Simulation summary

Q: What does DFT (r2SCAN) give for a single silicon impurity atom in yuanjiangite (AuSn) (remark: it replaces Sn)?
A: The heat of solution at saturation is 0.67 eV and the change of volume is -9.6 Å³ per solute atom.

Q: What does DFT (r2SCAN) give for a single indium impurity atom in tetragonal ZrCuSiAs (P4/nmm, tetragonal) (remark: it replaces Si)?
A: The heat of solution at saturation is 1.48 eV and the change of volume is 8.1 Å³ per solute atom.

Task: estimate the DFT (r2SCAN) result for a dilute Ni solute in TiB (Pnma) (remark: it replaces B).
Answer: heat of solution at saturation 1.61 eV and change of volume 7.6 Å³ per solute atom

Task: estimate the DFT (r2SCAN) result for a single barium impurity atom in hexagonal Mn2Ge (P63/mmc, hexagonal) (remark: it replaces Mn).
Answer: heat of solution at saturation 4.83 eV and change of volume 35.1 Å³ per solute atom